DFT results

Sr$_2$PdAu$_4$Ge$_3$ (space group P$\bar{4}$m2) | r2SCAN | cell volume (10 atoms) 214.0 Å³
Al$_2$PAs (space group P3m1) | MACE-MPA-0 (machine-learned potential) | cell volume 88.24 Å³ | number of formula units Z 1